| Crystal | Space group | System | Theory | Remark | Result |
|---|---|---|---|---|---|
| Mn$_{3}$NaRb$_{2}$F$_{12}$ | P-1 | - | r²SCAN+U | - | elastic tensor component C$_{45}$ -0.3 GPa; elastic tensor component C$_{46}$ -6.1 GPa; elastic tensor component C$_{56}$ -0.2 GPa |
| Cs4K3NaF8 | R-3m | - | HSE06 hybrid DFT | - | calculated fundamental gap including spin–orbit effects 7.53 eV |
| L10 MnPt (001)/hexagonal WSe$_{2}$ (0001) interface | - | - | r²SCAN+rVV10 | - | smallest cross-interface atomic separation 2.56 Å; dipole-induced potential shift at the interface 0.82 eV |
| AuAsSe | Pca2$_{1}$ | - | r²SCAN+rVV10 | - | B/G 2.21; speed of longitudinal sound waves 2.92 km s⁻¹; shear wave velocity 1.55 km s⁻¹; Debye sound velocity v$_{D}$ 1.73 km s⁻¹; Debye temperature θ$_{D}$ 181 K; minimum phonon thermal conductivity 0.41 W m⁻¹ K⁻¹ |
| MoCs$_{2}$F$_{5}$ | P4/mmm | +0.75% (001) biaxial strain | r²SCAN+D3(BJ)-ATM | not the ground state | mean atomic volume 22.9 Å³/atom |
| KBBF (KBe$_{2}$(BO$_{3}$)F$_{2}$) | R-3c | - | r2SCAN meta-GGA | - | electric field gradient V$_{zz}$ at O 5.94 ×10²¹ V/m²; asymmetry parameter η of the O EFG tensor 0.62; unsigned quadrupole coupling constant (QCC) of O 3.68 MHz; position of the highest-frequency peak in the oxygen NQR spectrum 1.03 MHz; electric field gradient V$_{zz}$ at F 5.17 ×10²¹ V/m²; asymmetry parameter η of the F EFG tensor 0.00 |
| SnAg$_{2}$Se$_{2}$ | R-3m | - | r2SCAN meta-GGA | - | elastic tensor component C$_{11}$ 107 GPa; elastic tensor component C$_{12}$ 45.1 GPa; elastic tensor component C$_{13}$ 44.1 GPa; elastic tensor component C$_{33}$ 76.4 GPa; elastic tensor component C$_{44}$ 16.3 GPa; elastic tensor component C$_{14}$ -19.6 GPa |
| Zn$_{2}$PdZr | Pmmn | - | r2SCAN meta-GGA | - | plasma frequency ω$_{p}$ 3.45 eV; rms Fermi velocity ⟨v_F²⟩^(1/2) 5.17 ×10⁵ m/s; bulk resistivity × electron mean free path 22.3 ×10⁻¹⁶ Ω m²; lowest Drude plasma frequency 2.80 eV; maximum plasma frequency 3.96 eV; resistivity–mean free path product along the best axis 18.0 ×10⁻¹⁶ Ω m² |
| VTi$_{2}$MgN$_{4}$ | R-3m | - | GGA-PBEsol | - | incompressibility 256 GPa |
| amorphous silicon oxynitride (N/(N+O) = 0.64) | - | - | r²SCAN+rVV10 | a learned potential made the glass | density ρ 2.90 g/cm^3 |
| AlAgSeS | Cc | - | r2SCAN meta-GGA | - | strongest infrared line wavenumber 434 cm⁻¹; intensity of the strongest IR band 365 km/mol; ΣI_IR 1284 km/mol; highest longitudinal-optic (LO) polar mode frequency 478 cm⁻¹ |
| Be3HgS3Se | R3m | - | DFT-LDA | - | calculated lowest direct bandgap 0.246 eV |
| InLa$_{2}$TlO$_{6}$ | P2$_{1}$/c | - | r2SCAN meta-GGA | - | Tl 6s electron count per atom (filled states) 0.7; occupied Tl 6s band center relative to the valence band maximum -5.49 eV; Tl 6p electron count per atom (filled states) 0.7; occupied Tl 6p band center relative to the valence band maximum -2.69 eV; La 5d electron count per atom (filled states) 1.1; occupied La 5d band center relative to the valence band maximum -2.31 eV |
| Pr2NiZrO6 | P21/c | - | r²SCAN+U | - | elastic tensor component C$_{44}$ 91.5 GPa; elastic tensor component C$_{55}$ 72.8 GPa; elastic tensor component C$_{66}$ 70.7 GPa; elastic tensor component C$_{15}$ 0.8 GPa; elastic tensor component C$_{25}$ -0.2 GPa; elastic tensor component C$_{35}$ -2.5 GPa |
| Ir$_{2}$PdSi$_{2}$ | P-3m1 | - | DFT-LDA | - | ΔH$_{f}$ -0.56 eV atom⁻¹ |
| In$_{0.5}$Ga$_{0.5}$As$_{0.875}$Sb$_{0.125}$/In$_{0.125}$Al$_{0.875}$Sb heterostructure, strained to GaP$_{0.0625}$Sb$_{0.9375}$ (001) | - | - | HSE06+SOC | - | conduction band offset E$_{c}$(In$_{0.125}$Al$_{0.875}$Sb) − E$_{c}$(In$_{0.5}$Ga$_{0.5}$As$_{0.875}$Sb$_{0.125}$) 1.209 eV; valence band offset E$_{v}$(In$_{0.5}$Ga$_{0.5}$As$_{0.875}$Sb$_{0.125}$) − E$_{v}$(In$_{0.125}$Al$_{0.875}$Sb) -0.094 eV; calculated band gap of In$_{0.5}$Ga$_{0.5}$As$_{0.875}$Sb$_{0.125}$ 0.171 eV; calculated band gap of In$_{0.125}$Al$_{0.875}$Sb 1.286 eV |